According to LDA, BaSrFe$_{2}$O$_{6}$ (Fm$\bar{3}$m, cubic) (remark: doubtful: it includes the strain energy of another functional's geometry) has a mixing energy relative to BaFeO$_{3}$ and SrFeO$_{3}$ in the Pm$\bar{3}$m structure of 10.77 meV per atom.
According to HSE06, Ge$_{3}$Sc$_{2}$Se$_{3}$Te$_{3}$ (R3m, rhombohedral) (+3.6% equibiaxial strain in (0001)) has an average DOS within approximately ±0.4 eV of the Fermi level of 0.177 states/eV per atom.
At the r2SCAN level, MnFeAl$_{2}$ (I4/mmm, tetragonal) shows a principal component of the electric field gradient at the manganese site of 5.26 ×10²¹ V/m², a quadrupole asymmetry parameter for manganese of 0.00, a magnitude of the Mn quadrupole coupling constant of 41.9 MHz, a maximum manganese nuclear quadrupole resonance (NQR) frequency of 12.6 MHz, a principal component of the electric field gradient at the iron site of 2.18 ×10²¹ V/m² and a quadrupole asymmetry parameter for iron of 0.00.
According to r²SCAN+U, Bi$_{2}$ZnCrO$_{6}$ (Cm, monoclinic) has a Néel temperature of 17 K, a mean-field critical temperature of 22 K, an asymptotic Curie temperature of 5.7 K, a width of the magnon spectrum of 9.4 meV, a highest magnon speed of 2.3 km s⁻¹ and a velocity of the slowest spin waves of 1.2 km s⁻¹.
According to r2SCAN, PdSnS (P2$_{1}$3, cubic) (temperature: 300 K) has a κ$_{ph}$ of 12 W/m·K, an isotopically pure κ$_{ph}$ of 12 W/m·K, a polycrystalline lattice thermal conductivity (100 nm grain size) of 5.2 W/m·K, a phonon thermal diffusivity D$_{ph}$ of 6.1 mm²/s, a volumetric heat capacity at constant volume of 1.97 MJ/(m³ K) and a C$_{v}$-weighted anharmonic phonon linewidth as % of frequency of 0.61.
At the r²SCAN+rVV10 level, Ge$_{3}$Cl$_{5}$F (Cm, monoclinic) shows a mean Bader charge on germanium atoms of 1.24 e, a mean Bader charge on chlorine atoms of -0.59 e and a mean Bader charge on fluorine atoms of -0.75 e.
According to r²SCAN+rVV10, C$_{8}$H$_{6}$CrO$_{4}$ (P$\bar{1}$, triclinic) has a rate of change of the band gap with pressure of 28.9 meV/GPa, a calculated band gap volume deformation potential of -0.32 eV, a calculated hydrostatic deformation potential of the lowest direct gap (dE/d ln V) of 0.03 eV and a bulk modulus under hydrostatic loading of 11.0 GPa.
At the HSE06 level, Cl₆Cs₂GeMg (Fm3̄m) (using the Cs₂CdGeCl₆ cell parameters) shows a calculated E$_{g}$ (direct) of 4.373 eV.
At the rVV10 level, arsenic selenide (P$\bar{3}$m1, trigonal) shows a calculated E$_{g}$ (direct) of 0.327 eV. In the lab, As2Se3 (phase not stated) shows a smallest direct gap of 2.0 eV (single crystal, 300 K, optical absorption).
According to HSE06, La13Gd3O23 (P3m1) has a calculated band gap of 1.29 eV.
According to r2SCAN, CuSO4·H2O (P-1) has a C24 of -2.5 GPa, a C25 of -4.6 GPa, a C26 of -5.6 GPa, a C34 of 3.0 GPa, a C35 of -3.2 GPa and a C36 of -5.0 GPa.
At the r2SCAN level, Ag$_{5}$CuF$_{8}$ (I$\bar{4}$, tetragonal) shows a rate of change of the band gap with pressure of 0.2 meV/GPa, a calculated band gap volume deformation potential of -0.01 eV, a d ln M/d ln V of 0.03 and a bulk modulus under hydrostatic loading of 62.9 GPa.
At the r2SCAN level, MgAg$_{2}$Ga (P4/mmm, tetragonal) shows a principal component of the electric field gradient at the gallium site of 2.87 ×10²¹ V/m², a quadrupole asymmetry parameter for gallium of 0.00, a magnitude of the Ga quadrupole coupling constant of 11.9 MHz and a maximum gallium nuclear quadrupole resonance (NQR) frequency of 5.93 MHz.
At the HSE06 level, the (2 0 1) surface plane of C$_{16}$H$_{12}$CoN$_{6}$S$_{2}$ (C2/c, monoclinic) (outermost layer H, subsurface S (out of C$_{2}$HNS), H (out of C$_{2}$HNS), C (out of CH), C$_{2}$H, H (out of CHN), half a plane of H$_{2}$N$_{2}$, CN (out of CHN), C, H (out of CH), C, H, C$_{2}$NS (out of C$_{2}$HNS), Co, C$_{2}$HN (out of C$_{2}$HNS) and C, from the bulk band edges) shows a surface electron affinity χ of 2.58 eV.
At the HSE06 level, a vacant B site (VB) in Na$_{2}$BeB$_{2}$O$_{5}$ (C2/c, monoclinic) shows an ε(-1/-2) − E$_{v}$ of 4.58 eV, an E$_{c}$ − ε(-1/-2) of 2.18 eV, an ε(-2/-3) − E$_{v}$ of 4.81 eV and an E$_{c}$ − ε(-2/-3) of 1.95 eV.
According to r2SCAN, FrLiSO3·2H2O (Cm) has an electron effective mass of 0.89 m_0.
At the r2SCAN level, K$_{4}$PdO$_{4}$ (I4/m, tetragonal) shows a luminous transmittance T$_{lum}$ for a 10 nm thin film of 85 %, an energy width ΔE of the hyperbolic window of 0.49 eV and an avg. Im ε$_{inter}$ for λ from 800 to 2500 nm of 3.6.
According to r²SCAN with spin–orbit coupling, hole transport in C$_{14}$H$_{12}$CdN$_{8}$S$_{2}$ (P$\bar{1}$, triclinic) (remark: The holes are so heavy that they may hop rather than move in bands, which the calculation assumes) has a S at carrier concentration 1e+18 cm⁻³ and T = 600 K of 784 uV/K, a S at carrier concentration 1e+19 cm⁻³ and T = 600 K of 586 uV/K, a S at carrier concentration 1e+20 cm⁻³ and T = 600 K of 388 uV/K and a S at carrier concentration 1e+21 cm⁻³ and T = 600 K of 199 uV/K.
According to r²SCAN shifted to the HSE06 gap, Cs$_{3}$La$_{3}$PuO$_{8}$ (R$\bar{3}$m, rhombohedral) has a zero-frequency electronic refractive index of 1.82, an electronic dielectric constant of 3.33, a n(589 nm) of 1.86, a zero-frequency electronic birefringence Δn(0) of 0.102, a birefringence at 589 nm of 0.113 and an Abbe value of 37.
According to r2SCAN, Cu$_{8}$Al$_{2}$Si (C2/m, monoclinic) has a volume-specific absorption cross-section σ$_{abs}$/V of a small sphere in H₂O (400–700 nm) of 20 μm²/μm³ and a volume-specific absorption cross-section σ$_{abs}$/V of a small sphere in H₂O (700–1350 nm) of 3.3 μm²/μm³.
At the r2SCAN level, X1-lanthanum oxyorthosilicate (temperature: 300 K) shows a κ$_{ph}$ of 3.1 W/m·K, an isotopically pure κ$_{ph}$ of 3.1 W/m·K, a polycrystalline lattice thermal conductivity (100 nm grain size) of 2.3 W/m·K, a phonon thermal diffusivity D$_{ph}$ of 1.4 mm²/s, a volumetric heat capacity at constant volume of 2.12 MJ/(m³ K) and a C$_{v}$-weighted anharmonic phonon linewidth as % of frequency of 2.6.
According to r2SCAN, Li$_{2}$Cr$_{3}$PaN$_{6}$ (C2/m, monoclinic) has a net magnetic moment μ of 0.09 μ_B/atom.
According to r2SCAN, iridium-193 Mössbauer spectra of ZrFeIrAl (F$\bar{4}$3m, cubic) has an isomeric shift of iridium referred to Ir metal of 0.81 mm/s and a quadrupole splitting ΔE$_{Q}$ of Ir of 0.00 mm/s.
At the r²SCAN+rVV10 level, VO$_{2}$(IO$_{3}$) (Cc, monoclinic) shows an energy above the convex hull of 33 meV per atom, a cohesive energy per atom of 4.31 eV/atom, a theoretical density of 4.51 g/cm3 and a ΔE$_{f}$ with SOC of -1.356 eV/atom.
At the r²SCAN+rVV10 with HSE06 band edges level, a bilayer with LaOBr on top of WTeS (remark: this method failed a lab check: barrier for holes) shows a hole barrier from WTeS into LaOBr of 1.88 eV.
According to r2SCAN, NiPt$_{3}$S$_{4}$ (Fmmm, orthorhombic) has a theoretical density of 8.937 g/cm3, an average nearest-neighbor distance ⟨d$_{NN}$⟩ of 2.255 Å, a lattice parameter a of 6.794 Å, a unit cell dimension b of 6.985 Å, a cell length c of 12.10 Å and an average distance between Pt and its 4 nearest neighbours of 2.317 Å.
According to r2SCAN, Ba$_{2}$Pt$_{4}$In$_{3}$Sb (P$\bar{4}$m2, tetragonal) has an energy width ΔE of the hyperbolic window of 0.00 eV and an avg. Im ε$_{inter}$ for λ from 800 to 2500 nm of 37.
According to r²SCAN+rVV10, NiCoMnS$_{3}$ (P2$_{1}$/m, monoclinic) has a 3p-projected electron count per S site in the occupied bands of 4.6 and a centroid of the occupied S 3p PDOS (E$_{F}$ = 0) of -4.20 eV.
At the r2SCAN level, SrCaZn$_{3}$ (Cmcm, orthorhombic) shows a ħω_p (intraband, unscreened) of 4.56 eV, a minimum unscreened plasma energy over polarizations of 3.79 eV, a position of the lowest plasmon resonance of 10.27 eV, a plasmonic quality factor −ε$_{1}$/ε$_{2}$ at 633 nm of 1.5, an opaque-surface solar absorptance α$_{sol}$ of 26 % and a luminous transmittance T$_{lum}$ for a 10 nm thin film of 45 %.
At the r²SCAN+rVV10 level, Ho$_{5}$CoSb$_{2}$ (Pnma, orthorhombic) shows a ΔE$_{f}$ of -0.81 eV/atom.
According to r2SCAN, LaAu$_{3}$ (Fm$\bar{3}$m, cubic) has a calculated band gap in the presence of spin-orbit coupling of 0.00 eV.
According to PBEsol, LiHTe (Pmc2$_{1}$, orthorhombic) (+2.25% equibiaxial strain in (100)) has a hole eff. mass (directional harmonic avg.) of 0.556 m_0, an E$_{strain}$ of 1.462 meV per atom and a mean in-plane stress σ$_{∥}$ (positive = tensile) of 0.511 GPa.